crystal  space group  functional  result
Cd5MgSe3Te3  Pm, monoclinic  r2SCAN-L  volume of the conventional unit cell 381.1 Å³; number of atoms in the cell 12; volume per atom 31.76 Å³
TiO2-II  Pbcn, orthorhombic  Buckingham (force field)  volume of the conventional unit cell (12 atoms) 120.1 Å³
Ga2S2Te  I4/mmm, tetragonal  PET-MAD-S 1.6 (machine-learned potential)  volume of the conventional unit cell (Z = 2) 200.7 Å³
InCeTe2  R-3m, rhombohedral  r2SCAN+rVV10  volume of the conventional unit cell (hexagonal axes) 430.0 Å³; number of formula units Z 3
Cu2AgPSe4  P-42m, tetragonal  DFT (PBEsol)  volume of the conventional unit cell (Z = 1) 219.7 Å³; volume per atom 27.46 Å³
BeCd4Se5  I-4, tetragonal  r2SCAN meta-GGA  volume of the conventional unit cell 519.6 Å³; number of formula units Z 2; volume per atom 25.98 Å³
PdIn  Pm-3m  SCAN  volume of the conventional unit cell (Z = 1) 34.48 Å³
TiZrSr2O6  Pmm2, orthorhombic  DFT (PBEsol)  volume of the conventional unit cell (10 atoms) 131.5 Å³
AuCuO2  R-3m, rhombohedral  MACE-MPA-0 (machine-learned potential)  volume of the conventional unit cell (hexagonal axes, Z = 3) 175.1 Å³
UNa2O3  C2/m, monoclinic  r2SCAN meta-GGA  volume of the conventional unit cell (24 atoms) 341.7 Å³
NbLaO4  P-4m2, tetragonal  DFT (PBE)  volume of the conventional unit cell (Z = 1) 77.23 Å³
BaSbO5H3  P1, triclinic  r2SCAN+rVV10  volume of the conventional unit cell (10 atoms) 106.3 Å³; volume per atom 10.63 Å³
Ga5CuRh4  P4/mmm, tetragonal  r2SCAN meta-GGA  volume of the conventional unit cell 134.7 Å³; number of formula units Z 1
NaCs3O  P63/mmc, hexagonal  r2SCAN+rVV10  volume of the conventional unit cell 535.8 Å³; number of atoms in the cell 10
PbSi3C2Ge2  Cmm2, orthorhombic  r2SCAN meta-GGA  volume of the conventional unit cell (16 atoms) 269.6 Å³
AlSc2InN4  I-4m2, tetragonal  r2SCAN meta-GGA  volume of the conventional unit cell (16 atoms) 177.7 Å³; volume per atom 11.11 Å³